Computed values

Ba2Rh2Ga intermetallic (R-3m) was studied in r²SCAN+rVV10 (remark: elastically unstable), where its D_calc equals 5.88 g/cm³.
scandium niobium oxide (ScNb2O6) (P2_1) was studied in DFT (r2SCAN), where its D_calc equals 5.061 g/cm³, its mean nearest-neighbor separation equals 1.988 angstrom, its unit cell dimension a equals 5.722 angstrom, its b lattice parameter equals 4.763 angstrom, its c equals 7.889 angstrom and its angle between the a and c axes of the conventional cell equals 94.31 deg.
Within DFT (r2SCAN), barium magnesium boride (BaMg20B32) (P6/mmm) is found to have a D_calc of 2.59 g/cm³, a decomposition energy (negative if stable) of 68 meV atom⁻¹, an E_coh per atom of 4.55 eV atom⁻¹ and a density of states at the Fermi level of 0.20 per eV per atom.
lithium tungsten oxide-IV (C2/c) was studied in DFT (r2SCAN), where its D_calc equals 6.04 g/cm³, its decomposition energy (negative if stable) equals 7 meV atom⁻¹ and its E_coh per atom equals 5.63 eV atom⁻¹.